r²SCAN+rVV10, from the Fermi surface predicts that InSb2O6 [P-31m] has an average Drude plasma frequency of 3.10 eV.